Rb<sub>2</sub>Al<sub>2</sub>O(OH)<sub>6</sub> in Aea2 by r²SCAN -> E<sub>f</sub> -1.9 eV per atom